First-principles data

formula	space group	theory	result
Al3NiCo3Fe	R-3m, no. 166	DFT-PBE	unit cell volume (hexagonal axes) 281.0 Å³; number of formula units Z 3
Sn3CuTi5	P63/mcm, no. 193	DFT-r2SCAN	unit cell volume (18 atoms) 321.1 Å³; volume per atom 17.84 Å³
InLa3B	Pm-3m, no. 221	PET-OMat-S (machine-learned potential)	unit cell volume 151.5 Å³; number of formula units Z 1
Fe2MoO6	C2/c	r2SCAN+U	unit cell volume 474.5 Å³; number of atoms in the cell 36; volume per atom 13.18 Å³
rhombohedral elemental antimony	-	DFT-PBEsol	unit cell volume (hexagonal axes, 6 atoms) 178.9 Å³
Al2GaTi	P4/mmm, no. 123	DFT-r2SCAN	unit cell volume (4 atoms) 61.16 Å³
PtIrCu2Al2	Fmm2	DFT-PBEsol	unit cell volume (24 atoms) 338.7 Å³
InPtLi2	F-43m, no. 216	DFT-r2SCAN	unit cell volume 253.3 Å³; number of formula units Z 4
C12H5Cl2N5O7	P-1, no. 2	r2SCAN+rVV10	unit cell volume 687.6 Å³; number of formula units Z 2
Ti3Pb2O8	C2/m, no. 12	r2SCAN+U	unit cell volume (26 atoms) 363.0 Å³; volume per atom 13.96 Å³
indium(II) sulfide	I4/mcm, no. 140	PET-OMAD-S (machine-learned potential)	unit cell volume 384.3 Å³; number of atoms in the cell 16
SiTeSe	P21/c, no. 14	optB86b-vdW	unit cell volume 362.3 Å³; number of atoms in the cell 12
Sc2InN3	P-3m1, no. 164	DFT-PBEsol	unit cell volume (Z = 1) 69.92 Å³
Cu5Ni3	P4mm, no. 99	EAM (force field)	unit cell volume (8 atoms) 91.88 Å³
Pt2Ge	Pnma, no. 62	DFT-PBEsol	unit cell volume (Z = 4) 183.8 Å³
SnGeSi8C10	P1	GFN1-xTB (tight binding)	unit cell volume 230.5 Å³; number of formula units Z 1
AuAlS2	P42/m	PBEsol+D3(BJ)	unit cell volume (Z = 2) 180.4 Å³
Ti2N2Se	P63/mmc, no. 194	DFT-PBEsol	unit cell volume 125.1 Å³; number of formula units Z 2; volume per atom 12.51 Å³
MoZr3Hf2N6	P-62m, no. 189	DFT (LDA)	unit cell volume (12 atoms) 132.8 Å³
TiTaN2	Pmc21, no. 26	DFT-PBEsol	unit cell volume (8 atoms) 98.30 Å³
BiRb2CsO4	I-42m, no. 121	HSEsol	unit cell volume (16 atoms) 385.7 Å³
Al2CuRh3	P4/mmm, no. 123	optB86b-vdW	unit cell volume 78.92 Å³; number of formula units Z 1; volume per atom 13.15 Å³
9R-barium ruthenium trioxide	-	B3LYP	unit cell volume (hexagonal axes, Z = 9) 652.0 Å³
Ag2InGaSe4	I-4	DFT-PBE	unit cell volume 437.3 Å³; number of formula units Z 2